r²SCAN shifted to the HSE06 gap predicts that CuCa2O2I (R-3m) has an onset of direct absorption at 1 per μm of 3.88 eV, a theoretical onset above band gap of 0.33 eV, an onset of direct absorption at 10 per μm of 4.07 eV, a direct absorption at 589 nm of 0.00 per μm and an efficiency of an ideal solar cell 0.5 μm thick by direct absorption of 0.1 %.
r²SCAN+rVV10 shifted to the HSE06 gap predicts that carbon dioxide (R-3c) has an onset of direct absorption at 1 per μm of 9.39 eV, a theoretical onset above band gap of 0.89 eV, an onset of direct absorption at 10 per μm of 9.76 eV, a direct absorption at 589 nm of 0.00 per μm and an efficiency of an ideal solar cell 0.5 μm thick by direct absorption of 0.0 %.
r²SCAN shifted to the HSE06 gap gives Li5NI2 (Immm) an onset of direct absorption at 1 per μm of 3.70 eV, a theoretical onset above band gap of 0.21 eV, an onset of direct absorption at 10 per μm of 4.16 eV, a direct absorption at 589 nm of 0.00 per μm and an efficiency of an ideal solar cell 0.5 μm thick by direct absorption of 0.6 %.
r²SCAN+rVV10 shifted to the HSE06 gap gives TlNaI2 (R-3m) an onset of direct absorption at 1 per μm of 3.73 eV, a theoretical onset above band gap of 0.44 eV, an onset of direct absorption at 10 per μm of 4.24 eV, a direct absorption at 589 nm of 0.00 per μm and an efficiency of an ideal solar cell 0.5 μm thick by direct absorption of 0.7 %.
r²SCAN+rVV10 shifted to the HSE06 gap gives rubidium lead iodide (Pnma) an onset of direct absorption at 1 per μm of 3.23 eV, a theoretical onset above band gap of 0.10 eV, an onset of direct absorption at 10 per μm of 3.85 eV, a direct absorption at 589 nm of 0.00 per μm and an efficiency of an ideal solar cell 0.5 μm thick by direct absorption of 2.5 %.
r²SCAN+U shifted to the HSE06 gap gives Mn5MgO9F (P1) an onset of direct absorption at 1 per μm of 3.10 eV, a theoretical onset above band gap of 0.14 eV, a direct absorption at 589 nm of 0.00 per μm and an efficiency of an ideal solar cell 0.5 μm thick by direct absorption of 3.5 %.
r²SCAN shifted to the HSE06 gap + SOC predicts that CsPb(BF4)Cl2 (P-4m2) has an onset of direct absorption at 1 per μm of 3.46 eV, a theoretical onset above band gap of 0.14 eV, a direct absorption at 589 nm of 0.00 per μm and an efficiency of an ideal solar cell 0.5 μm thick by direct absorption of 1.4 %.
r²SCAN+U+rVV10 shifted to the HSE06 gap gives NiCu2Rb2Cl6 (P-1) an onset of direct absorption at 1 per μm of 3.25 eV, a theoretical onset above band gap of 0.16 eV, an onset of direct absorption at 10 per μm of 3.34 eV, a direct absorption at 589 nm of 0.00 per μm and an efficiency of an ideal solar cell 0.5 μm thick by direct absorption of 2.4 %.
r²SCAN shifted to the HSE06 gap gives RhMg2NaH8 (P-3m1) an onset of direct absorption at 1 per μm of 3.73 eV, a theoretical onset above band gap of 0.97 eV, an onset of direct absorption at 10 per μm of 4.86 eV, a direct absorption at 589 nm of 0.00 per μm and an efficiency of an ideal solar cell 0.5 μm thick by direct absorption of 0.3 %.
r²SCAN shifted to the HSE06 gap predicts that AuLi3O2 (P42/mnm) has an onset of direct absorption at 1 per μm of 3.92 eV, a theoretical onset above band gap of 0.14 eV, an onset of direct absorption at 10 per μm of 4.41 eV, a direct absorption at 589 nm of 0.00 per μm and an efficiency of an ideal solar cell 0.5 μm thick by direct absorption of 0.1 %.
r²SCAN+rVV10 shifted to the HSE06 gap predicts that Cs2Mg3Br8 (C2/m) has an onset of direct absorption at 1 per μm of 5.13 eV, a theoretical onset above band gap of 0.14 eV, an onset of direct absorption at 10 per μm of 6.49 eV, a direct absorption at 589 nm of 0.00 per μm and an efficiency of an ideal solar cell 0.5 μm thick by direct absorption of 0.0 %.
r²SCAN shifted to the HSE06 gap gives In3PbNa3O8 (R-3m) an onset of direct absorption at 1 per μm of 3.61 eV, a theoretical onset above band gap of 0.58 eV, an onset of direct absorption at 10 per μm of 4.10 eV, a direct absorption at 589 nm of 0.00 per μm and an efficiency of an ideal solar cell 0.5 μm thick by direct absorption of 1.0 %.
r²SCAN+rVV10 shifted to the HSE06 gap gives C6H12CaO12S2 (P-1) an onset of direct absorption at 1 per μm of 5.15 eV, a theoretical onset above band gap of 0.04 eV, an onset of direct absorption at 10 per μm of 5.15 eV, a direct absorption at 589 nm of 0.00 per μm and an efficiency of an ideal solar cell 0.5 μm thick by direct absorption of 0.0 %.
r²SCAN+U shifted to the HSE06 gap gives FeSr2SbO6 (P-1) an onset of direct absorption at 1 per μm of 3.93 eV, a theoretical onset above band gap of 0.45 eV, an onset of direct absorption at 10 per μm of 4.13 eV, a direct absorption at 589 nm of 0.00 per μm and an efficiency of an ideal solar cell 0.5 μm thick by direct absorption of 0.1 %.
r²SCAN shifted to the HSE06 gap gives magnesium cyanamide (Pnma) an onset of direct absorption at 1 per μm of 6.17 eV, a theoretical onset above band gap of 0.44 eV, an onset of direct absorption at 10 per μm of 6.83 eV, a direct absorption at 589 nm of 0.00 per μm and an efficiency of an ideal solar cell 0.5 μm thick by direct absorption of 0.0 %.
r²SCAN+rVV10 shifted to the HSE06 gap predicts that C5H5AgO4 (P21) has an onset of direct absorption at 1 per μm of 4.99 eV, a theoretical onset above band gap of 0.18 eV, an onset of direct absorption at 10 per μm of 5.84 eV, a direct absorption at 589 nm of 0.00 per μm and an efficiency of an ideal solar cell 0.5 μm thick by direct absorption of 0.0 %.